DFT results

Crystal, Symmetry, Theory, Unit cell volume (Z = 4) [Å³]
orthorhombic K2Pd3Se4, Fmmm, r2SCAN, 934.2